SrNi2Sb2 in P-3m1 was studied in DFT (PBEsol), where its conventional cell volume (5 atoms) equals 113.9 Å³ and its volume per atom equals 22.77 Å³.

Al$_{5}$N$_{2}$AsSb$_{2}$ in #44 was studied in SevenNet-0 (machine-learned potential), where its conventional cell volume equals 359.9 Å³ and its number of formula units Z equals 2.

HfF (hafnium monofluoride) in #225 was studied in DFT (r2SCAN), where its conventional cell volume equals 115.1 Å³ and its number of formula units Z equals 4.

MgMoN$_{2}$ in #160 was studied in DFT (r2SCAN), where its conventional cell volume (hexagonal axes, 36 atoms) equals 348.5 Å³.